Calculated properties

We ran r2SCAN+rVV10 on BaUNpS6 (space group P-31c) and found that its atomic volume is 29.4 Å³/atom.